Computed values

Q: What does r2SCAN+rVV10 give for C12H6N4 [P-1, no. 2]?
A: The energy above the convex hull is 293 meV per atom, the cohesive energy Ec is 5.57 eV/atom and the ρ_calc is 1.51 g cm⁻³.

Q: What does r2SCAN+U give for CoHfF6 [R-3, no. 148]?
A: The energy above the convex hull is 15 meV per atom, the ρ_calc is 4.92 g cm⁻³ and the energy of formation including the spin-orbit interaction is -3.427 eV/atom.

Q: What does r2SCAN give for Li2MgSi [P-43m, no. 215]?
A: The energy above the convex hull is 7 meV per atom, the cohesive energy Ec is 2.66 eV/atom and the ρ_calc is 1.72 g cm⁻³.

Q: What does r2SCAN+U give for CrTaMoO6 [C2/c]?
A: The energy above the convex hull is 68 meV per atom, the ρ_calc is 7.15 g cm⁻³ and the energy of formation including the spin-orbit interaction is -2.531 eV/atom.

Task: estimate the r2SCAN result for MnPd14Al [P4/mmm, no. 123].
Answer: energy above the convex hull 11 meV per atom, cohesive energy Ec 4.28 eV/atom and ρ_calc 11.02 g cm⁻³

Task: estimate the r2SCAN+rVV10 result for CsCmTe2 [R-3m, no. 166].
Answer: energy above the convex hull 0.0 meV per atom, cohesive energy Ec 4.06 eV/atom, ρ_calc 6.55 g cm⁻³, total magnetic moment 0.00 μB per formula unit and energy of formation including the spin-orbit interaction -1.560 eV/atom

Task: estimate the r2SCAN result for Li2B12H12 [P21/c].
Answer: energy above the convex hull 0.0 meV per atom, cohesive energy Ec 4.41 eV/atom and ρ_calc 1.12 g cm⁻³
In the lab, Li2B12H12 (cubic, Pa-3) shows a density of 1.178 g/cm³ (X-ray density, powder X-ray diffraction).

Task: estimate the r2SCAN+U result for Mg5Ni3O8 [R-3m, no. 166].
Answer: energy above the convex hull 8 meV per atom and ρ_calc 4.79 g cm⁻³

Q: What does r2SCAN+rVV10 give for PbCe2Cl2 [P-3m1, no. 164]?
A: The energy above the convex hull is 22 meV per atom, the cohesive energy Ec is 4.66 eV/atom, the ρ_calc is 6.18 g cm⁻³ and the energy of formation including the spin-orbit interaction is -1.794 eV/atom.

Task: estimate the r2SCAN+rVV10 result for Sn4I7Br [P3m1].
Answer: energy above the convex hull 10 meV per atom, cohesive energy Ec 2.68 eV/atom, ρ_calc 5.03 g cm⁻³ and energy of formation including the spin-orbit interaction -0.535 eV/atom

Q: What does r2SCAN give for K2Tl3PuO6 [C2/m]?
A: The energy above the convex hull is 17 meV per atom, the cohesive energy Ec is 4.07 eV/atom, the ρ_calc is 7.53 g cm⁻³ and the energy of formation including the spin-orbit interaction is -1.734 eV/atom.

Q: What does r2SCAN+rVV10 give for C10H21Br2N3 [P21, no. 4]?
A: The energy above the convex hull is 123 meV per atom, the cohesive energy Ec is 4.19 eV/atom and the ρ_calc is 1.64 g cm⁻³.

Task: estimate the r2SCAN result for Ag3B6O10I [Pnma, no. 62].
Answer: energy above the convex hull 0.0 meV per atom, cohesive energy Ec 5.78 eV/atom, ρ_calc 4.26 g cm⁻³ and energy of formation including the spin-orbit interaction -2.009 eV/atom

Q: What does r2SCAN+rVV10 give for Au2IBr [P2/c]?
A: The energy above the convex hull is 35 meV per atom, the cohesive energy Ec is 2.69 eV/atom, the ρ_calc is 8.22 g cm⁻³ and the energy of formation including the spin-orbit interaction is -0.011 eV/atom.

Q: What does r2SCAN+rVV10 give for BiIBr4 [C2/c, no. 15]?
A: The energy above the convex hull is 50 meV per atom, the cohesive energy Ec is 2.17 eV/atom, the ρ_calc is 4.67 g cm⁻³ and the energy of formation including the spin-orbit interaction is -0.455 eV/atom.

Task: estimate the r2SCAN+U result for Na3Fe3(PO4)4 [C2/c].
Answer: energy above the convex hull 0.0 meV per atom and ρ_calc 3.08 g cm⁻³